compound & space group & case & method & remark & result \\
\hline
monoclinic Sr$_{2}$ZnWO$_{6}$ & - & oxygen vacancy defect, site 4e at 0.31 0.24 0.03, in the growth that favours it most & r2SCAN with HSE06 band edges & The perfect crystal gains by a distortion that a defect or a carrier set off in another calculation, so it is probably unstable at 0 K, and these numbers are for the undistorted form & formation energy with Fermi level at valence band top (charge +2) -4.81 eV; formation energy with Fermi level at valence band top (charge +1) -1.25 eV; formation energy with Fermi level at valence band top (charge 0) 2.30 eV; formation energy with Fermi level at valence band top (charge -1) 6.26 eV \\
Sr2TaNbF14 & Pm & +1.5% biaxial strain in the (001) plane, other dimensions held & r2SCANh & - & calculated band gap 6.49 eV \\